{"formula": "tetragonal MnIn7As8S32", "sg": "#82", "xc": "r2SCAN+rVV10", "remark": "the magnetic order is undecided", "total magnetic moment per formula unit [μB]": 4.00}